Computed values

* AlGa2NAs2 [#156]: SCAN average DOS within approximately ±0.4 eV of the Fermi level 0.077 states/eV per atom